Simulation summary

Ca2Ni3AlGe4 (P-4m2, tetragonal) by DFT-r2SCAN -> reflectance at 450 nm 37 %, reflectance at 550 nm 43 %, reflectance at 633 nm 49 %, reflectance at 650 nm 50 %
Mg2Pd3Si (Cmmm, orthorhombic) by DFT-r2SCAN -> reflectance at 450 nm 34 %, reflectance at 550 nm 54 %, reflectance at 633 nm 71 %, reflectance at 650 nm 74 %